Simulation summary

compound; space group; theory; remark; result
LiPH2S2; C2/m; r2SCAN+D4; -; unit cell volume (Z = 4) 396.5 Å³
CsPd2Pb; P4/nmm; r2SCAN+rVV10; -; "unit cell volume 264.8 Å³; number of formula units Z 2; volume per atom 33.10 Å³"
SiSn; Cm; GGA-PBEsol; -; unit cell volume (12 atoms) 319.0 Å³
Ba2Au2In; P4/mbm; r²SCAN; -; "unit-cell volume 315.3 Å³; number of atoms in the cell 10"
AlFeO3; R3c; GAM; not the ground state; cell volume (hexagonal axes, Z = 6) 289.6 Å³
Sr2Al2O5; Immm; MACE-MPA-0 (machine-learned potential); -; "unit cell volume 365.1 Å³; number of formula units Z 2"
HfCo6Ga5; Cmmm; PET-OMat-S (machine-learned potential); -; "unit-cell volume (24 atoms) 301.6 Å³; volume per atom 12.57 Å³"
Nb4AlC3 MAX phase; -; GGA-PBE; -; "unit cell volume 208.1 Å³; number of atoms in the cell 16"
K4AuBr2Cl; P2/m; GGA-PBEsol; -; "cell volume (8 atoms) 274.1 Å³; volume per atom 34.26 Å³"
In2B2Al3P7; R3m; r²SCAN; -; "cell volume (hexagonal axes) 815.0 Å³; number of formula units Z 3"
Be3Hg2Se3Te2; Cm; PET-OMat-S (machine-learned potential); -; "unit cell volume 481.1 Å³; number of atoms in the cell 20; volume per atom 24.06 Å³"
Au2Cu3; R-3m; PET-OMAD-S (machine-learned potential); -; "unit cell volume (hexagonal axes) 209.4 Å³; number of atoms in the cell 15"
Nb2SSeTe2; P3m1; BEEF-vdW; -; "conventional cell volume 152.0 Å³; number of formula units Z 1"
Pb3SnTe4; C2/m; LDA; -; "unit-cell volume (Z = 2) 506.9 Å³; volume per atom 31.68 Å³"
Ba3Cr2O8; R-3m; r²SCAN; -; unit cell volume (hexagonal axes, 39 atoms) 610.7 Å³
MgHfPtZn; P4_2/mmc; r²SCAN; -; "cell volume V 136.0 Å³; number of atoms in the cell 8"
Fe5TiO9; P3c1; r²SCAN; -; "volume of the conventional unit cell 302.7 Å³; number of atoms in the cell 30"
MgSnZnSe3; P3m1; r²SCAN; -; "volume of the conventional unit cell (6 atoms) 133.0 Å³; volume per atom 22.17 Å³"
SmZn2Ge2; I4/mmm; PET-OMat-S (machine-learned potential); doubtful: it relaxed to a cell whose proportions differ from the given one's by over 8%; unit cell volume (10 atoms) 195.2 Å³
NiFePdCo; P31m; EAM (force field); -; "volume of the unit cell 147.5 Å³; number of atoms in the cell 12; volume per atom 12.29 Å³"
TaCo; P4/nmm; GGA-PBEsol; doubtful: it relaxed to a cell whose proportions differ from the given one's by over 8%; "unit cell volume 55.49 Å³; number of formula units Z 2"
RbSrTiNbO6; Cm; r²SCAN; -; "volume of the conventional unit cell 258.0 Å³; number of atoms in the cell 20"
SiBr2Cl; C2/m; rVV10; -; "cell volume 500.8 Å³; number of formula units Z 4; volume per atom 31.30 Å³"
Gd2CrSiO8; I-4m2; r²SCAN; -; "unit cell volume 314.9 Å³; number of atoms in the cell 24; volume per atom 13.12 Å³"